DFT results

ScTm3S6 in Ia-3, No. 206, U: 5, valence: 3 by r²SCAN+U, with Tm³⁺ and U = 5 eV → energy position of the topmost occupied 4f state from r²SCAN+U -4.3 eV, lowest empty 4f level in r2SCAN+U 2.0 eV